Simulation summary

Within r2SCAN shifted to the HSE06 gap, RbAlTi$_{2}$O$_{6}$ [C2/c] is found to have a refractive index at 589 nm (at 34° from c) of 1.81, a refractive index at 589 nm (along b) of 1.87 and a refractive index at 589 nm (at 55° from a) of 1.88.
C$_{12}$H$_{13}$NO$_{4}$ [P$\bar{1}$] was studied in r2SCAN+rVV10 shifted to the HSE06 gap, where its refractive index at 589 nm (at 51° from a) equals 1.51, its refractive index at 589 nm (at 36° from b) equals 1.88 and its refractive index at 589 nm (at 39° from a) equals 2.17.
RbCoSbF6 [P3, no. 143] was studied in r2SCAN+U shifted to the HSE06 gap, where its refractive index at 589 nm (across c) equals 1.60 and its refractive index at 589 nm (along c) equals 1.53.
KLiPu2O4 [Cmcm] was studied in r2SCAN shifted to the HSE06 gap, where its refractive index at 589 nm (along a) equals 2.86, its refractive index at 589 nm (along b) equals 2.25 and its refractive index at 589 nm (along c) equals 2.11.
Within r2SCAN shifted to the HSE06 gap, CaPdO3 [P21/m] is found to have a refractive index at 589 nm (at 32° from a) of 2.82, a refractive index at 589 nm (at 20° from c) of 2.90 and a refractive index at 589 nm (along b) of 3.07.
Cs$_{3}$ZrOF$_{5}$ [I4mm] was studied in r2SCAN shifted to the HSE06 gap, where its refractive index at 589 nm (across c) equals 1.53 and its refractive index at 589 nm (along c) equals 1.60.
Within r2SCAN shifted to the HSE06 gap, Au$_{3}$SbS$_{3}$ [R3c] is found to have a refractive index at 589 nm (across c) of 3.61 and a refractive index at 589 nm (along c) of 3.50.
Within r2SCAN+U shifted to the HSE06 gap, Ni$_{2}$FeO$_{2}$(BO$_{3}$) [Pbam] is found to have a refractive index at 589 nm (along a) of 2.16, a refractive index at 589 nm (along b) of 2.06 and a refractive index at 589 nm (along c) of 2.18.
Within r2SCAN shifted to the HSE06 gap, ZnBe2Se3 [Cc] is found to have a refractive index at 589 nm (at 17° from c) of 2.48, a refractive index at 589 nm (along b) of 2.50 and a refractive index at 589 nm (at 36° from a) of 2.50.
SmMn$_{2}$O$_{5}$ [Pbam] was studied in r2SCAN+U shifted to the HSE06 gap, where its refractive index at 589 nm (along a) equals 2.24, its refractive index at 589 nm (along b) equals 2.40 and its refractive index at 589 nm (along c) equals 2.42.
Within r2SCAN shifted to the HSE06 gap, Sr3Ga3NbSi2O14 [P321] is found to have a refractive index at 589 nm (across c) of 1.80 and a refractive index at 589 nm (along c) of 1.85.
Within r2SCAN shifted to the HSE06 gap, Tl$_{3}$NbO$_{4}$ [Imm2] is found to have a refractive index at 589 nm (along a) of 2.29, a refractive index at 589 nm (along b) of 2.30 and a refractive index at 589 nm (along c) of 2.27.
Within r2SCAN shifted to the HSE06 gap, La$_{5}$Re$_{2}$O$_{12}$ [C2/m] is found to have a refractive index at 589 nm (at 39° from c) of 2.08, a refractive index at 589 nm (at 44° from b) of 2.13 and a refractive index at 589 nm (at 19° from a) of 2.24.
Within r2SCAN+rVV10 shifted to the HSE06 gap, lead diformate [P2$_{1}$2$_{1}$2$_{1}$] is found to have a refractive index at 589 nm (along a) of 1.89, a refractive index at 589 nm (along b) of 1.84 and a refractive index at 589 nm (along c) of 1.86.
Within r2SCAN+rVV10 shifted to the HSE06 gap, Tl$_{5}$AcS$_{4}$ [C2/m] is found to have a refractive index at 589 nm (at 12° from a) of 3.57, a refractive index at 589 nm (along b) of 3.70 and a refractive index at 589 nm (at 37° from c) of 3.94.
ThV2O6(SeO3) [Pbcm] was studied in r2SCAN shifted to the HSE06 gap, where its refractive index at 589 nm (along a) equals 2.18, its refractive index at 589 nm (along b) equals 2.24 and its refractive index at 589 nm (along c) equals 2.13.
NaAuNpSe$_{3}$ [Cmcm] was studied in r2SCAN+rVV10 shifted to the HSE06 gap, where its refractive index at 589 nm (along a) equals 3.04, its refractive index at 589 nm (along b) equals 2.89 and its refractive index at 589 nm (along c) equals 3.30.
Pb3V4O3F19 [Cc] was studied in r2SCAN+U shifted to the HSE06 gap, where its refractive index at 589 nm (nearly perpendicular to the ab plane) equals 1.75, its refractive index at 589 nm (at 9° from a) equals 1.77 and its refractive index at 589 nm (along b) equals 1.77.
Within r2SCAN+rVV10 shifted to the HSE06 gap, C16H10N2O3 [P-1] is found to have a refractive index at 589 nm (at 37° from b) of 1.75, a refractive index at 589 nm (at 8° from a) of 1.86 and a refractive index at 589 nm (at 45° from c) of 2.11.
Al$_{2}$SnO$_{4}$ [Ama2] was studied in r2SCAN shifted to the HSE06 gap, where its refractive index at 589 nm (along a) equals 1.90, its refractive index at 589 nm (along b) equals 1.84 and its refractive index at 589 nm (along c) equals 1.94.
TlSc$_{5}$S$_{8}$ [C2/m] was studied in r2SCAN shifted to the HSE06 gap, where its refractive index at 589 nm (at 32° from c) equals 2.68, its refractive index at 589 nm (at 47° from a) equals 2.80 and its refractive index at 589 nm (along b) equals 2.82.
BiMgO$_{3}$ [R$\bar{3}$] was studied in r2SCAN shifted to the HSE06 gap, where its refractive index at 589 nm (across c) equals 3.25 and its refractive index at 589 nm (along c) equals 2.77.
LiYCr$_{2}$O$_{8}$ [I$\bar{4}$m2] was studied in r2SCAN shifted to the HSE06 gap, where its refractive index at 589 nm (across c) equals 2.18 and its refractive index at 589 nm (along c) equals 2.31.
Within r2SCAN+U shifted to the HSE06 gap, Sr$_{3}$CaMnTi$_{3}$O$_{12}$ [Pma2] is found to have a refractive index at 589 nm (along a) of 2.44, a refractive index at 589 nm (along b) of 2.38 and a refractive index at 589 nm (along c) of 2.38.
Within r2SCAN+rVV10 shifted to the HSE06 gap, Tl$_{3}$Sc$_{2}$PuSe$_{6}$ [C2/m] is found to have a refractive index at 589 nm (at 34° from c) of 3.24, a refractive index at 589 nm (at 35° from a) of 3.27 and a refractive index at 589 nm (at 42° from b) of 3.33.
Within r2SCAN+rVV10 shifted to the HSE06 gap, Fr$_{3}$K(TeO$_{3}$)$_{2}$ [P$\bar{3}$m1] is found to have a refractive index at 589 nm (across c) of 1.84 and a refractive index at 589 nm (along c) of 1.76.
Within r2SCAN+rVV10 shifted to the HSE06 gap, RbBa2BiO [P4/mmm] is found to have a refractive index at 589 nm (across c) of 3.20 and a refractive index at 589 nm (along c) of 3.34.
Rb$_{2}$PbSn$_{2}$S$_{4}$ [C2/m] was studied in r2SCAN+rVV10 shifted to the HSE06 gap, where its refractive index at 589 nm (at 54° from a) equals 2.65, its refractive index at 589 nm (at 25° from c) equals 2.76 and its refractive index at 589 nm (along b) equals 4.09.
Within r2SCAN+rVV10 shifted to the HSE06 gap, K$_{3}$NbTe$_{2}$S$_{2}$ [Fmm2] is found to have a refractive index at 589 nm (along a) of 2.40, a refractive index at 589 nm (along b) of 3.05 and a refractive index at 589 nm (along c) of 2.53.
Cs$_{2}$AuH$_{5}$ [I4mm] was studied in r2SCAN shifted to the HSE06 gap, where its refractive index at 589 nm (across c) equals 1.81 and its refractive index at 589 nm (along c) equals 2.04.
Cs$_{2}$KSr$_{2}$Cl$_{7}$ [I4/mmm] was studied in r2SCAN+rVV10 shifted to the HSE06 gap, where its refractive index at 589 nm (across c) equals 1.59 and its refractive index at 589 nm (along c) equals 1.60.
Within r2SCAN+rVV10 shifted to the HSE06 gap, C13H16N2O9 [P21] is found to have a refractive index at 589 nm (at 8° from c) of 1.56, a refractive index at 589 nm (along b) of 1.69 and a refractive index at 589 nm (nearly perpendicular to the bc plane) of 1.79.